DFT results

When Ca3V2O8 (space group C2/m) is calculated with r²SCAN, the volume of the conventional unit cell (Z = 2) is 336.2 Å³. When MgBrAt (space group C2/m) is calculated with rVV10, the unit cell volume (12 atoms) is 391.8 Å³. We ran GFN1-xTB (tight binding) on Ti₄CN (space group I4̄m2) and found that its unit cell volume is 150.0 Å³ and its number of formula units Z is 2. When Sc3TiAl2O9 (space group P4/mmm) is calculated with SevenNet-l3i5 (machine-learned potential), the volume of the unit cell (Z = 1) is 156.0 Å³. When HgO (space group P3221) is calculated with LDA, the conventional cell volume (6 atoms) is 91.96 Å³ and the volume per atom is 15.33 Å³. When Mg3Zn2S5 (space group C2/m) is calculated with PBEsol, the unit cell volume (20 atoms) is 335.3 Å³. When manganese distannide (MnSn₂) (space group I4/mcm) is calculated with HSEsol, the volume of the conventional unit cell is 257.6 Å³ and the number of formula units Z is 4. We ran r²SCAN on La₃Pt₂ (space group R3̄) and found that its volume of the conventional unit cell (hexagonal axes) is 1259 Å³ and its number of atoms in the cell is 45.